DFT results

r2SCAN meta-GGA run on gamma2-Al8Mn5 finished: maximum magnetic moment on an individual atom = 3.19 μ_B, magnetic polarization J = 0.00 T, Fermi-level spin polarization magnitude = 0.00 %, magnetic energy difference ΔE = E_other − E_FM (lowest-energy other order) = -30 meV per magnetic atom
r2SCAN meta-GGA run on Mn3WTaGe [P63mc] (remark: the magnetic order is undecided) finished: maximum magnetic moment on an individual atom = 2.09 μ_B, magnetic polarization J = 0.00 T, Fermi-level spin polarization magnitude = 0.00 %, magnetic energy difference ΔE = E_other − E_FM (lowest-energy other order) = -38 meV per magnetic atom
r2SCAN meta-GGA run on Nb3Fe8Pt [R3m] finished: maximum magnetic moment on an individual atom = 2.55 μ_B, magnetic polarization J = 1.24 T, Fermi-level spin polarization magnitude = 2 %, magnetic energy difference ΔE = E_other − E_FM (lowest-energy other order) = 58 meV per magnetic atom
r2SCAN+U run on NpEr2O6 [P42/mnm] (remark: 4f moments left out; the magnetic order is undecided) finished: maximum magnetic moment on an individual atom = 1.06 μ_B, magnetic polarization J = 0.00 T, magnetic energy difference ΔE = E_other − E_FM (lowest-energy other order) = 0.0 meV per magnetic atom